First-principles data

When NiHf2Si3 (space group Fmmm) is calculated with r2SCAN, the cell volume V (Z = 8) is 735.4 Å³. When ZrWS2Se2 (space group P3m1) is calculated with r2SCAN+D3(BJ), the cell volume V is 128.2 Å³ and the number of formula units Z is 1. We ran PET-MAD-S 1.6 (machine-learned potential) on Hf3TaSi3Ge (space group Pm) and found that its cell volume V (8 atoms) is 133.3 Å³. We ran r2SCAN on Zr5CdPb3 (space group P63/mcm) and found that its cell volume V (Z = 2) is 409.0 Å³ and its volume per atom is 22.72 Å³. When ordered Mg0.5Cd0.25Zn0.25Se (space group Cm) is calculated with HSE06, the cell volume V is 419.2 Å³ and the number of atoms in the cell is 16. We ran r2SCAN on ZrZn2Ga (space group P63/mmc) and found that its cell volume V is 134.3 Å³, its number of formula units Z is 2 and its volume per atom is 16.79 Å³. We ran r2SCAN on RhCsF6 (space group R-3) and found that its cell volume V (hexagonal axes) is 417.8 Å³ and its number of atoms in the cell is 24. When ordered Cs0.5Rb0.5SrBi (space group P4mm) is calculated with LC-ωPBE, the cell volume V (6 atoms) is 287.8 Å³. When AlSrNaH2F4 (space group P3) is calculated with r2SCAN+rVV10, the cell volume V (27 atoms) is 313.5 Å³. When BeCd3Mg8S12 (space group P1) is calculated with r2SCANh, the cell volume V is 537.8 Å³ and the number of atoms in the cell is 24. When Mn (manganese metal) (space group Im-3m) is calculated with r2SCAN (remark: not the ground state), the cell volume V is 21.50 Å³ and the number of atoms in the cell is 2. When B4CS4 (space group I-4) is calculated with r2SCAN, the cell volume V (18 atoms) is 204.1 Å³.